Computed values

We ran r²SCAN on V5TcNi2 (P-4m2) and found that its net magnetic moment is 0.26 μB/atom.
We ran r²SCAN+rVV10 on K4NpPu3S8 (#166) and found that its net magnetic moment is 1.19 μB/atom.